orthorhombic Ca6CuGa5 in Cmmm by r2SCAN -> free-carrier plasma energy without interband screening 5.24 eV, minimum principal-axis bare plasma energy ħω_p,min 5.04 eV, position of the lowest plasmon resonance 11.38 eV, −ε1/ε2 at 633 nm 0.79, solar absorptivity of the opaque material 31 %, light transmittance τv of a 10 nm layer 39 %
tetragonal La2RuAu in P4/mmm by r2SCAN -> free-carrier plasma energy without interband screening 4.45 eV, minimum principal-axis bare plasma energy ħω_p,min 4.25 eV, position of the lowest plasmon resonance 11.18 eV, solar absorptivity of the opaque material 43 %, light transmittance τv of a 10 nm layer 20 %, width of the hyperbolic region 0.00 eV
tetragonal ordered SrPd2Ge0.5Si1.5 in P-4m2 by r2SCAN -> free-carrier plasma energy without interband screening 5.13 eV, minimum principal-axis bare plasma energy ħω_p,min 3.31 eV, position of the lowest plasmon resonance 13.63 eV, −ε1/ε2 at 633 nm 1.2, solar absorptivity of the opaque material 30 %, light transmittance τv of a 10 nm layer 42 %
CaNiCuGe2 in I-4m2 by r2SCAN -> free-carrier plasma energy without interband screening 5.62 eV, minimum principal-axis bare plasma energy ħω_p,min 5.38 eV, position of the lowest plasmon resonance 15.24 eV, −ε1/ε2 at 633 nm 0.19, solar absorptivity of the opaque material 41 %, light transmittance τv of a 10 nm layer 48 %